First-principles data

Compound, Space group, Method, net magnetization [T]
monoclinic KTlAgF6, C2, r²SCAN, 0.071